Crystal & Space group & Case & Theory & Remark & Result \\
\hline
zinc-blende GaP & F-43m & interstitial Ga, in the growth that favours it most & r²SCAN with HSE06 band edges & - & formation energy in the +2 charge state with the Fermi level at the valence band maximum 1.88 eV; formation energy in the +1 charge state with the Fermi level at the valence band maximum 2.42 eV; formation energy in the 0 charge state with the Fermi level at the valence band maximum 4.66 eV \\
ordered Ga$_{0.25}$Al$_{0.75}$N & Pmn2$_{1}$, #31 & Ga-site Si (Si$_\text{Ga}$), in the growth that favours it most & r²SCAN with HSE06 band edges & - & formation energy in the +1 charge state with the Fermi level at the valence band maximum -2.59 eV; formation energy in the 0 charge state with the Fermi level at the valence band maximum 2.32 eV \\
In$_{2}$Ba$_{3}$O$_{6}$ & I4/mmm, #139 & Ba-site K (K$_\text{Ba}$), site 4e at 0 0 0.18, in the growth that favours it most & r²SCAN with HSE06 band edges & further charges may be stable & formation energy in the +1 charge state with the Fermi level at the valence band maximum 2.29 eV; formation energy in the 0 charge state with the Fermi level at the valence band maximum 1.51 eV; formation energy in the -1 charge state with the Fermi level at the valence band maximum 1.92 eV \\
3C-SiC & F-43m & Co on Si's site, in the growth that favours it most & r²SCAN with HSE06 band edges & - & formation energy in the +1 charge state with the Fermi level at the valence band maximum 2.36 eV; formation energy in the 0 charge state with the Fermi level at the valence band maximum 3.78 eV; formation energy in the -1 charge state with the Fermi level at the valence band maximum 5.63 eV; formation energy in the -2 charge state with the Fermi level at the valence band maximum 7.94 eV \\